DFT results

## a-Si0.72Y0.21Al0.07O0.38N0.98
r2SCAN+rVV10 results
remark: a learned potential made the glass
harmonic specific heat at 100 K: 0.184 kJ/(kg K)
harmonic specific heat at 150 K: 0.308 kJ/(kg K)
harmonic specific heat at 200 K: 0.418 kJ/(kg K)
harmonic specific heat at 250 K: 0.512 kJ/(kg K)
harmonic specific heat at 300 K: 0.590 kJ/(kg K)
harmonic specific heat at 400 K: 0.704 kJ/(kg K)